Ca2NiFeN2 (space group Pmmm) by DFT (r2SCAN) -> V/N 15.1 Å³ per atom
GdFe<sub>2</sub>Si<sub>2</sub> (space group I4/mmm, No. 139), in the unit cell of LaFe<sub>2</sub>Si<sub>2</sub> by DFT (PBEsol) -> lowest optical-branch frequency at the BZ center (negative for an imaginary mode) 114.2 cm⁻¹
Sr2RhF8 (space group C2/m), (20-1) surface, ending in F over F and Sr by DFT (r2SCAN) -> γ<sub>surf</sub> 0.39 J/m2
CsV<sub>2</sub>O<sub>4</sub>(IO<sub>3</sub>)<sub>3</sub> (space group Ima2, No. 46) by DFT (r2SCAN) -> V–O nearest-neighbor distance 1.61 angstrom, I–O nearest-neighbor distance 1.79 angstrom, Cs–O nearest-neighbor distance 3.00 angstrom
BaAlO(BO<sub>3</sub>) (space group P-6, No. 174) by r2SCAN+rVV10 -> G-modulus 44 GPa, Young's modulus (Y) 119 GPa
CuAgZn (space group Imm2, No. 44) by DFT (r2SCAN) -> volume-normalized absorption cross section of a small nanosphere in water (400–700 nm) 35 μm²/μm³, volume-normalized absorption cross section of a small nanosphere in water (700–1350 nm) 0.85 μm²/μm³
Zr<sub>2</sub>Al<sub>4</sub>C<sub>5</sub> (space group R-3m, No. 166) by DFT (r2SCAN) -> ρ<sub>a</sub>(300 K) 42 uOhm cm, ρ (I ∥ c) at 300 K 190 uOhm cm
LaIr<sub>3</sub> (space group R-3m, No. 166) by revTPSS -> heat of formation -0.44 eV/atom